First-principles data

compound & symmetry & system & theory & remark & result \\
\hline
AgAsO3 & C2/m & - & HSE06 & - & electronic part of the relative permittivity (ε$_{el}$) 3.93; refractive index 1.98; birefringence 0.077; sub-bandgap reflectance 0.109; electronic polarisability 7.19 Å³ per formula unit \\
IrP$_3$O$_9$ & P-1 & - & HSE06 & - & electronic part of the relative permittivity (ε$_{el}$) 2.65; refractive index 1.63; birefringence 0.105; sub-bandgap reflectance 0.057; electronic polarisability 15.3 Å³ per formula unit \\
PbO & P4/nmm & at the r2SCAN+D4 geometry & r2SCAN & - & electronic part of the relative permittivity (ε$_{el}$) 5.86 \\
YCuSe$_2$ & P3m1 & - & HSE06 & - & electronic part of the relative permittivity (ε$_{el}$) 7.50; refractive index 2.74; birefringence 0.061; sub-bandgap reflectance 0.216; electronic polarisability 15.1 Å³ per formula unit \\
Sr2ZnTeS5 & Cmc21 & - & r2SCAN & has imaginary modes & electronic part of the relative permittivity (ε$_{el}$) 7.97; refractive index 2.82; birefringence 0.565; sub-bandgap reflectance 0.228; electronic polarisability 36.0 Å³ per formula unit; maximum polar LO phonon wavenumber 341 cm⁻¹ \\
half-Heusler TiRhSb & - & - & HSE06 & - & electronic part of the relative permittivity (ε$_{el}$) 15.9; refractive index 3.99; birefringence 0.000; sub-bandgap reflectance 0.359; electronic polarisability 11.3 Å³ per formula unit \\
CdBeSe$_2$ & I-42d & - & r2SCAN & - & electronic part of the relative permittivity (ε$_{el}$) 6.14; ionic permittivity 3.33; refractive index 2.48; birefringence 0.093; sub-bandgap reflectance 0.181; electronic polarisability 13.4 Å³ per formula unit \\
Sr$_2$Ga$_2$O$_5$ & Pbca & - & r2SCANh & - & electronic part of the relative permittivity (ε$_{el}$) 3.23; minimum optical phonon frequency at q = 0 54 cm⁻¹; highest zone-centre vibrational frequency including the LO shift 769 cm⁻¹ \\
LiYSiO$_4$ & Pnma & - & r2SCAN & has imaginary modes & electronic part of the relative permittivity (ε$_{el}$) 3.00; refractive index 1.73; birefringence 0.042; sub-bandgap reflectance 0.072; electronic polarisability 8.00 Å³ per formula unit; maximum polar LO phonon wavenumber 1069 cm⁻¹ \\
Li$_4$WO$_5$ & P-1 & - & r2SCAN & - & electronic part of the relative permittivity (ε$_{el}$) 3.69; ionic permittivity 15.0; refractive index 1.92; birefringence 0.101; sub-bandgap reflectance 0.100; electronic polarisability 9.99 Å³ per formula unit \\
Zr$_2$FePtBi$_2$ & I-42d & - & HSE06 & - & electronic part of the relative permittivity (ε$_{el}$) 18.6; refractive index 4.32; birefringence 0.033; sub-bandgap reflectance 0.389; electronic polarisability 26.2 Å³ per formula unit \\
CaHfO$_3$ & P4mm & - & r2SCAN & - & electronic part of the relative permittivity (ε$_{el}$) 3.88; ionic permittivity 37.1; refractive index 1.97; birefringence 0.034; sub-bandgap reflectance 0.107; electronic polarisability 8.08 Å³ per formula unit \\
Ca$_3$NiMnO$_6$ & R-3c & - & HSE06 & - & electronic part of the relative permittivity (ε$_{el}$) 4.27; refractive index 2.07; birefringence 0.163; sub-bandgap reflectance 0.121; electronic polarisability 15.7 Å³ per formula unit \\
Ba$_2$HfZrN$_4$ & P4mm & - & r2SCAN & - & electronic part of the relative permittivity (ε$_{el}$) 6.63; ionic permittivity 22.0; refractive index 2.57; birefringence 0.037; sub-bandgap reflectance 0.194; electronic polarisability 22.5 Å³ per formula unit \\
Nd$_2$O$_2$Te & I4/mmm & - & HSE06 & - & electronic part of the relative permittivity (ε$_{el}$) 6.06; refractive index 2.46; birefringence 0.252; sub-bandgap reflectance 0.178; electronic polarisability 16.0 Å³ per formula unit \\
double perovskite Ba$_2$CaTeO$_6$ & - & - & HSE06 & - & electronic part of the relative permittivity (ε$_{el}$) 3.55; refractive index 1.88; birefringence 0.000; sub-bandgap reflectance 0.094; electronic polarisability 16.3 Å³ per formula unit \\